Computed values

formula, space group, method, remark, result
Pt5Y2Si2, P4/mmm, DFT (r2SCAN), -, conventional cell volume (9 atoms) 154.3 Å³
Ga12PdCe2, P4/nbm, DFT (r2SCAN), -, conventional cell volume 576.6 Å³; number of formula units Z 2
InBN2, R3, PBE+D3(BJ), -, "conventional cell volume (hexagonal axes, Z = 9) 447.0 Å³; volume per atom 12.42 Å³"
Si6Ge5C, P1, GFN1-xTB (tight binding), -, conventional cell volume 250.6 Å³; number of atoms in the cell 12; volume per atom 20.88 Å³
BaBe2PAs, I4mm, TM, -, conventional cell volume (Z = 2) 183.6 Å³; volume per atom 18.36 Å³
CoCr3NbTa, P2/m, DFT (r2SCAN), doubtful, conventional cell volume 162.5 Å³; number of atoms in the cell 12
Hg3MgS2Se2, Fmm2, PET-OMAD-S (machine-learned potential), -, conventional cell volume 839.8 Å³; number of formula units Z 4
Hg4Se3S, Pmn21, DFT (r2SCAN), -, conventional cell volume (16 atoms) 458.6 Å³; volume per atom 28.66 Å³
Hf2FeLiO6, R3, hybrid DFT (HSE06), -, conventional cell volume (hexagonal axes) 341.5 Å³; number of atoms in the cell 30
SrSn4S5, I4/m, r²SCAN+rVV10, -, conventional cell volume (20 atoms) 499.4 Å³; volume per atom 24.97 Å³
TlTeO3F, P2_1/m, r²SCAN+D3(BJ), -, conventional cell volume 202.4 Å³; number of atoms in the cell 12
strontium zirconium selenide, P6_3/mmc, PET-OMAD-S (machine-learned potential), -, conventional cell volume 263.2 Å³; number of formula units Z 2
V2Sr2BaO8, R-3m, DFT (r2SCAN), -, conventional cell volume (hexagonal axes) 566.7 Å³; number of formula units Z 3; volume per atom 14.53 Å³
CuNi3, P4/mmm, PET-OMat-S (machine-learned potential), -, conventional cell volume (Z = 1) 43.96 Å³
Fe2VSc, P4/mmm, DFT (r2SCAN), -, conventional cell volume (Z = 1) 52.35 Å³
PtPdNi3, Imm2, EAM (force field), -, conventional cell volume 124.4 Å³; number of formula units Z 2
Zn3InAlTe6, R3, hybrid DFT (HSE06), -, conventional cell volume (hexagonal axes) 1039 Å³; number of atoms in the cell 33
ordered InGa0.5Al0.5O3, R3, MACE-MPA-0 (machine-learned potential), -, "conventional cell volume (hexagonal axes, 30 atoms) 329.8 Å³"
RuLaGe3, I4mm, hybrid DFT (HSE06), -, conventional cell volume 197.4 Å³; number of formula units Z 2
InCaI3, P2_1/m, rVV10, -, conventional cell volume 411.8 Å³; number of atoms in the cell 10
double perovskite ReLa2LiO6, -, DFT (r2SCAN), -, conventional cell volume (Z = 2) 250.0 Å³
Sn2PtFeNb2, I-42d, DFT (r2SCAN), -, conventional cell volume (Z = 4) 453.6 Å³
PtPd2Cu, P4/mmm, WC, -, conventional cell volume 56.32 Å³; number of atoms in the cell 4; volume per atom 14.08 Å³
Ni3CuLa6, Amm2, MACE-MPA-0 (machine-learned potential), -, conventional cell volume (Z = 2) 520.7 Å³; volume per atom 26.03 Å³